Ca3Cd4ZnO8 (C2/m, #12); r²SCAN; hull distance: 46 meV atom⁻¹; crystal binding energy relative to isolated atoms: 4.18 eV per atom; crystallographic density D_x: 6.14 g/cc